* AgMo₄ [I4/m]: DFT-r2SCAN resistivity ρ at 300 K 50.3 μΩ cm